Simulation summary

* lanthanum cobalt platinum arsenide (LaCoPtAs2) in I-4m2, #119: PBEsol+DMFT γ 51.55 mJ/(mol K²)
* NiPtAl2 intermetallic in Fm-3m, #225: PBEsol+DMFT γ 3.832 mJ/(mol K²)
* MoAu2Cu intermetallic in P4mm, #99: PBEsol+DMFT γ 6.788 mJ/(mol K²)
* Ti3Au intermetallic in P4/mmm, #123, biaxial ε∥ = +2%, (001) plane: PBEsol+DMFT γ 12.804 mJ/(mol K²)
* Ir3RhAl4 intermetallic in I4/mmm, #139, (100) surface plane, 4.2 Å thick film: PBEsol+DMFT γ 10.008 mJ/(mol K²)
* Zr2MoAu in P4/mmm, +2.25% shear strain between [100] and [001]: PBEsol+DMFT γ 7.000 mJ/(mol K²)
* ruthenium iron zinc carbide (RuFe2ZnC) in P4/mmm, #123: PBEsol+DMFT γ 78.90 mJ/(mol K²)
* strontium iron sulfide (SrFe2S6) in P-31m, #162: PBEsol+DMFT γ 15.714 mJ/(mol K²)
* TiPt2Se4Te2 in P-3m1: PBEsol+DMFT γ 11.448 mJ/(mol K²)
* tantalum vanadium silicide (TaV2Si6) in C222, #21, (001) surface plane, 6.4 Å thick film: PBEsol+DMFT γ 31.527 mJ/(mol K²)
* NbMo4 intermetallic in I4/m, #87, (100) surface plane, 3.5 Å thick film: PBEsol+DMFT γ 17.385 mJ/(mol K²)
* Ta3W2Mo intermetallic in P4/mmm, #123: PBEsol+DMFT γ 10.902 mJ/(mol K²)
* Ti3IrPdIn3 in P-6: PBEsol+DMFT γ 19.128 mJ/(mol K²)
* GeNbSi3Ti in C2, #5: PBEsol+DMFT γ 4.056 mJ/(mol K²)
* Al2CoIr2MnTi2 in P-4m2, #115: PBEsol+DMFT γ 6.144 mJ/(mol K²)
* Ta4Co3Ir3Al6 intermetallic in Fmm2, #42: PBEsol+DMFT γ 49.50 mJ/(mol K²)